Calculated properties

1. Sc2Ti2Ge2C (space group I4/mmm): DFT-r2SCAN avg. Bader vol. (Sc) 12.1 Å^3, avg. Bader vol. (Ti) 10.1 Å^3, avg. Bader vol. (Ge) 30.6 Å^3, avg. Bader vol. (C) 13.3 Å^3
2. NaCo5S8 (space group C2/m): DFT-r2SCAN avg. Bader vol. (Na) 10.9 Å^3, avg. Bader vol. (Co) 9.1 Å^3, avg. Bader vol. (S) 20.6 Å^3
3. CaRhPtSi2 (space group I-4m2): DFT-r2SCAN avg. Bader vol. (Ca) 12.7 Å^3, avg. Bader vol. (Rh) 19.3 Å^3, avg. Bader vol. (Pt) 22.9 Å^3, avg. Bader vol. (Si) 14.6 Å^3
4. Ag4AuZn5 (space group P4/mmm): DFT-r2SCAN avg. Bader vol. (Ag) 17.8 Å^3, avg. Bader vol. (Au) 20.1 Å^3, avg. Bader vol. (Zn) 12.8 Å^3
5. SrAl2SiO3N2 (space group P2_12_12_1): DFT-r2SCAN avg. Bader vol. (Sr) 17.7 Å^3, avg. Bader vol. (Al) 3.6 Å^3, avg. Bader vol. (Si) 3.1 Å^3, avg. Bader vol. (O) 16.4 Å^3, avg. Bader vol. (N) 17.8 Å^3
6. Eu3Ge2As4 (space group P21/c): r2SCAN+rVV10 avg. Bader vol. (Eu) 20.7 Å^3, avg. Bader vol. (Ge) 18.8 Å^3, avg. Bader vol. (As) 32.0 Å^3
7. ZrTi2Al (space group Amm2): DFT-r2SCAN avg. Bader vol. (Zr) 19.6 Å^3, avg. Bader vol. (Ti) 15.3 Å^3, avg. Bader vol. (Al) 22.7 Å^3
8. Co3ZnAl2 (space group P4/mmm): DFT-r2SCAN avg. Bader vol. (Co) 15.8 Å^3, avg. Bader vol. (Zn) 11.1 Å^3, avg. Bader vol. (Al) 5.0 Å^3
9. Sr3AlAs3 (space group Cmce): r2SCAN+rVV10 avg. Bader vol. (Sr) 20.8 Å^3, avg. Bader vol. (Al) 7.3 Å^3, avg. Bader vol. (As) 43.2 Å^3
10. CoRh6Pt (space group C2/m): DFT-r2SCAN avg. Bader vol. (Co) 10.2 Å^3, avg. Bader vol. (Rh) 13.9 Å^3, avg. Bader vol. (Pt) 15.8 Å^3
11. La3Zn2In3 (space group Cmcm): DFT-r2SCAN avg. Bader vol. (La) 26.2 Å^3, avg. Bader vol. (Zn) 22.5 Å^3, avg. Bader vol. (In) 31.2 Å^3
12. K3TmF6 (space group P2_1/c): DFT-r2SCAN avg. Bader vol. (K) 19.9 Å^3, avg. Bader vol. (Tm) 12.1 Å^3, avg. Bader vol. (F) 18.1 Å^3
13. Ca2Pt3Au4 (space group Fmmm): DFT-r2SCAN avg. Bader vol. (Ca) 12.5 Å^3, avg. Bader vol. (Pt) 19.5 Å^3, avg. Bader vol. (Au) 21.8 Å^3
14. Rh4Sn5 (space group Fmmm): DFT-r2SCAN avg. Bader vol. (Rh) 18.2 Å^3, avg. Bader vol. (Sn) 20.5 Å^3
15. Ca2PuO6 (space group Pnnm): DFT-r2SCAN avg. Bader vol. (Ca) 12.5 Å^3, avg. Bader vol. (Pu) 12.6 Å^3, avg. Bader vol. (O) 17.3 Å^3
16. Sc6Ru5In (space group Immm): DFT-r2SCAN avg. Bader vol. (Sc) 10.3 Å^3, avg. Bader vol. (Ru) 23.9 Å^3, avg. Bader vol. (In) 24.0 Å^3
17. AgAuF3 (space group P2_1/c): DFT-r2SCAN avg. Bader vol. (Ag) 17.9 Å^3, avg. Bader vol. (Au) 17.7 Å^3, avg. Bader vol. (F) 12.7 Å^3